First-principles data

According to r2SCAN, YRh5 in P6/mmm has a B_0 of 197 GPa. At the r2SCAN level, SrNi2Sb2 in I4/mmm shows a B_0 of 73 GPa. At the r2SCAN level, BaSr3Ti4O12 in I4mm shows a B_0 of 146 GPa. According to r2SCAN, Ta4CN3 in Pm-3m has a B_0 of 349 GPa. According to r²SCAN+U, ferrocolumbite (iron(II) niobate) (remark: In frozen waves, with the same functional and other k-points, the mode nearest to the one at 92i cm⁻¹ lies at 106i, so that frequency is doubtful) has a B_0 of 157 GPa.